Computed values

AgRh₂F₁₂ in P-1, triclinic / PBEsol+U / frequency of the strongest IR mode: 508 cm-1 / intensity of the strongest IR band: 579 km/mol / total infrared intensity: 2747 km/mol / wavenumber of the highest-lying longitudinal polar phonon: 712 cm-1